Computed values

## Na₃P in P6/mmm
DFT (PBEsol) results
cell volume V: 121.0 Å³
number of formula units Z: 1

## MgTl₂F₆ in Imma
DFT (r2SCAN) results
unit cell volume (36 atoms): 635.4 Å³

## MgMnPd2 in R-3m
CHGNet 0.3.0 (machine-learned potential) results
cell volume V (hexagonal axes, Z = 3): 186.9 Å³

## CdCu in Pm3̄m
LAK results
unit cell volume: 34.12 Å³
number of atoms in the cell: 2

## Pt₂B in P6₃/mmc
DFT (r2SCAN) results
unit cell volume: 76.86 Å³
number of formula units Z: 2

## GaAgY in P6₃/mmc
DFT (PBEsol) results
cell volume V: 122.5 Å³
number of formula units Z: 2

## Mg6Te5Se in C2/m
DFT (PBEsol) results
volume of the unit cell (24 atoms): 595.7 Å³

## CuAsN2 in P1
PET-MAD-S 1.6 (machine-learned potential) results
conventional cell volume: 186.6 Å³
number of formula units Z: 4

## CrLa₂MgO₆ in R3̄
DFT (LDA) results
cell volume V (hexagonal axes): 336.5 Å³
number of atoms in the cell: 30

## BeB₂O₄ in Pc
DFT (r2SCAN) results
unit cell volume (Z = 2): 98.28 Å³

## Ni₅PdCo₆ in Immm
MACE-MPA-0 (machine-learned potential) results
unit cell volume: 273.3 Å³
number of atoms in the cell: 24

## Co₄AlTa in F4̄3m
hybrid DFT (HSE06) results
unit-cell volume: 280.7 Å³
number of formula units Z: 4
volume per atom: 11.70 Å³